* MoTi3Si2 (space group Cmmm): SCAN density of states N(E) averaged over approximately E_F ± 0.2 eV 0.803 states/eV per atom
* Ga2Sc3Y3N8 (space group R3m): AM05 calculated E_g (direct) 0.882 eV
* Ag2LaSbSe4 (space group Imma): r2SCAN+rVV10 shifted to the HSE06 gap refractive index along the a axis at 589 nm 4.99, refractive index n_b at 589 nm 4.59, c-axis refractive index at 589 nm 4.57
* ZnBaO2 (space group P3_121), zinc self-interstitial: r2SCAN with HSE06 band edges (remark: further charges may be stable) (2+/0) charge transition level above the VBM 2.90 eV, (2+/0) charge transition level below the CBM 1.03 eV
* (010) Cr6Ca10BO26 surface (space group P-1): r2SCAN surface energy γ 0.57 J m-2
* Ti3C2N (space group Immm): r2SCAN σ_abs/V for a small spherical nanoparticle in water at λ = 400–700 nm 11 μm²/μm³, σ_abs/V for a small spherical nanoparticle in water at λ = 700–1350 nm 12 μm²/μm³
* Pd6CuIn (space group P4/mmm): r2SCAN imaginary part of the dielectric constant due to interband transitions at 3 eV 9.2, imaginary part of the dielectric constant due to interband transitions at 5 eV 6.4
* Sn(100)/Zr-terminated Zr2SnC(0001) interface: r2SCAN+rVV10 interfacial cleavage energy 3.13 J m-2, adhesion energy W_ad (capped at twice the metal's surface energy) 1.19 J m-2, contact angle 0 °, equilibrium interfacial distance d_0 2.54 Å
* Au2Ag3Cu2 (space group Cmmm): r2SCAN electric field gradient V_zz at Cu 1.68 ×10²¹ V/m², quadrupole asymmetry parameter for copper 0.14, magnitude of the Cu quadrupole coupling constant 8.93 MHz, max. NQR freq. (Cu) 4.48 MHz
* Tl2Au (space group I4/mcm): r2SCAN product of resistivity and electron mean free path along the least favourable axis 21.2 ×10⁻¹⁶ Ω m²
* PdGeSeS2 (space group C2/m), vacancy on the palladium sublattice: r2SCAN+rVV10 with HSE06 band edges (−/2−) charge transition level above the VBM 1.49 eV, (−/2−) charge transition level below the CBM 0.55 eV
* normal spinel In2MgS4: Boltzmann equation in r2SCAN+rVV10 fraction of the phonon thermal conductivity carried by interband tunneling at room temperature (r2SCAN BTE) 5.92 %, κ_L,max/κ_L,min at room temperature (r2SCAN, BTE) 1.00, r2SCAN BTE phonon thermal conductivity κ_ph in the direction of poorest heat conduction at room temperature 7.03 W/m-K, average relative linewidth ⟨Γ/ω⟩ at room temperature from the r2SCAN phonon Boltzmann equation 1.99 %, average κ_L at room temperature (BTE, r2SCAN) 7.03 W/m-K
* PtSiSb (space group Pbca): r2SCAN+rVV10 D_calc 9.88 g/cm3, E_compound − E_competing phases -24 meV atom⁻¹, cohesion energy 5.10 eV per atom
* MgTe (space group R-3m), calculated at 600 K: r2SCAN+rVV10 lattice heat conductivity 2.9 W/m-K, monoisotopic lattice thermal conductivity 2.9 W/m-K, phonon thermal conductivity for a grain size of 100 nm 2.0 W/m-K, phonon thermal diffusivity D_ph 2.4 mm²/s, volumetric specific heat at constant volume 1.23 MJ/(m³ K), heat-capacity-weighted anharmonic linewidth (% of frequency) 3.7
* UNaO3Cl (space group P2_1/m): HSE06 calculated smallest direct gap 3.88 eV, calculated band gap including spin-orbit coupling 3.38 eV, calculated minimum direct band gap with spin-orbit coupling 3.43 eV
* Cr2CaP2 (space group I4/mmm): r2SCAN imaginary part of the dielectric constant due to interband transitions at 3 eV 9.7, imaginary part of the dielectric constant due to interband transitions at 5 eV 11